{"compound": "Mg2TiTaN4", "space_group": "P2/m", "method": "r2SCAN meta-GGA", "Ti 3d PDOS per atom integrated over occupied states": 2.3, "DOS-weighted average of E − EF over occupied Ti 3d states [eV]": -4.38, "Ta 5d PDOS per atom integrated over occupied states": 2.9, "DOS-weighted average of E − EF over occupied Ta 5d states [eV]": -5.45, "N 2p PDOS per atom integrated over occupied states": 4.5, "DOS-weighted average of E − EF over occupied N 2p states [eV]": -4.75}